Calculated properties

crystal  space group  theory  computed band gap [eV]
orthorhombic Ti2In  Cmcm  DFT (PBEsol)  0.00